{"formula": "alpha-copper gallium oxide", "case": "XPS Cu 2p signal, reference: copper, in space group 225", "xc": "r2SCAN meta-GGA", "binding energy relative to the valence band maximum [eV]": 932.30, "core-electron binding energy shift (ΔCEBE) [eV]": -0.40, "core-level binding energy shift due to initial-state effects [eV]": -1.39, "final-state part of the XPS binding energy shift [eV]": 0.99}